| Crystal | Space group | Functional | Result |
|---|---|---|---|
| PbVO4 | Pnnm | r²SCAN+U | volume of the unit cell 382.1 Å³; number of formula units Z 4 |
| Mn₂O₃Br | Pnma | r²SCAN+U | conventional cell volume (Z = 4) 328.8 Å³; volume per atom 13.70 Å³ |
| GeWO₅ | P1̄ | r²SCAN+rVV10 | cell volume V (14 atoms) 144.9 Å³; volume per atom 10.35 Å³ |
| WPd₂Te₆ | P3̄1m | rev-vdW-DF2 | volume of the conventional unit cell (Z = 1) 230.8 Å³; volume per atom 25.65 Å³ |
| Sn₂Ni₂Cu₃In | C2/m | PBEsol | conventional cell volume 239.3 Å³; number of formula units Z 2 |
| GaBiSe₂Te | R3m | r²SCAN+rVV10 | unit-cell volume (hexagonal axes) 412.5 Å³; number of formula units Z 3; volume per atom 27.50 Å³ |
| TiScC₂ | I4₁/amd | r²SCAN | unit-cell volume 181.3 Å³; number of formula units Z 4 |
| HgYCsTe₃ | Cmcm | r²SCAN+rVV10 | unit cell volume 879.6 Å³; number of atoms in the cell 24 |
| NbTa₂Ti₃Ge₄ | Amm2 | r²SCAN | unit-cell volume 323.6 Å³; number of atoms in the cell 20 |
| Hf3TaC4 | Cmmm | PBEsol | unit cell volume 189.6 Å³; number of formula units Z 2 |
| RuTiHf₂N₄ | P2/m | HSE06 | unit cell volume (8 atoms) 84.67 Å³; volume per atom 10.58 Å³ |
| ordered RuP₀.₅As₀.₅ | Pmn2₁ | PET-MAD-S 1.6 (machine-learned potential) | volume of the conventional unit cell 115.0 Å³; number of atoms in the cell 8; volume per atom 14.37 Å³ |
| Zn₃BeSeS₃ | R3m | r²SCAN | unit cell volume (hexagonal axes) 454.1 Å³; number of atoms in the cell 24 |
| Al₃AuSc₂ | P6₃/mmc | PBEsol | unit cell volume (Z = 2) 210.8 Å³ |
| Y2Cr2O3S3 | P-4m2 | CHGNet 0.3.0 (machine-learned potential) | unit cell volume 173.6 Å³; number of atoms in the cell 10 |
| Al₂In₂PSb₂As | C2 | r²SCAN | conventional cell volume 446.2 Å³; number of formula units Z 2 |